formula  space group  case  functional  remark  result
CdZn4Se5  R3m  Cd vacancy  r²SCAN with HSE06 band edges  further charges may be stable  unpaired electrons (charge 0) 2; unpaired electrons (charge -1) 1; unpaired electrons (charge -2) 0.00
Ag2BiCl6K  R-3  -  HSE06+BSE  -  binding energy of the lowest direct exciton 1.147 eV; energy of the lowest bright exciton 3.357 eV; refractive index at 589 nm with excitons 1.962
CoMoNi6  Amm2  -  r²SCAN + spin-orbit coupling  -  orbital moments (spins along b, Co) 0.062 μB; orbital moments (spins along c, Co) 0.060 μB
FeHLiO7P2  P-1  -  r²SCAN+U  -  mean Bader charge (Li) 0.93 e; mean Bader charge (Fe) 1.55 e; mean Bader charge (H) 0.67 e; mean Bader charge (P) 3.88 e; mean Bader charge (O) -1.56 e
BiO8Si2Zr  I-4m2  -  r2SCAN meta-GGA  -  daylight through a 10 nm film 84 %; width of hyperbolic range 0.93 eV; mean interband ε2 from 800 to 2500 nm 0.06
CaCoNiSi2  I-4m2  -  r2SCAN meta-GGA  -  log moment slope with log volume 2.12; hydrostatic bulk modulus 109 GPa
NiRuSb2Zr2  I-42d  -  r2SCAN meta-GGA  -  field gradient Vzz (Zr) 3.41 ×10²¹ V/m²; field gradient's asymmetry (Zr) 0.84; quadrupole coupling size (Zr) 14.5 MHz; highest NQR line (Zr) 3.94 MHz; field gradient Vzz (Ni) -0.28 ×10²¹ V/m²; field gradient's asymmetry (Ni) 0.00
Hf4N5  I4/m  -  r2SCAN meta-GGA  -  states at the Fermi level per eV per atom of its element (Hf 5d) 0.27; states at the Fermi level per eV per atom of its element (N 2p) 0.066
Ac2HgPuO8  P2/m  -  r²SCAN shifted to the HSE06 gap  -  refractive index at long wavelengths 2.35; electronic permittivity 5.53; refractive index at 589 nm 2.64; birefringence at long wavelengths 0.196; birefringence at 589 nm 0.450; onset of direct absorption at 1 per μm 1.84 eV
Au4Ca3Zn4  Immm  -  r2SCAN meta-GGA  metallic, and in good metals electrons carry most of the heat  bulk over shear modulus 3.28; longitudinal sound speed 3.47 km/s; transverse sound speed 1.62 km/s; mean sound speed 1.82 km/s; Debye temperature 198 K; minimum lattice thermal conductivity 0.50 W/(m K)
BLiSi2  P4_2/nmc  -  r2SCAN meta-GGA  -  electron density of states mass 2.4 m_e; effective density of conduction states at 300 K 9.2e+19 per cm³; distance to the next conduction band 0.00 eV; hole mass 0.28 m_e; hole density of states mass 0.28 m_e; effective density of valence states at 300 K 3.7e+18 per cm³
Br4Cl3Cs3Sn2  Immm  -  r²SCAN+rVV10  -  distance to the next valence band 0.42 eV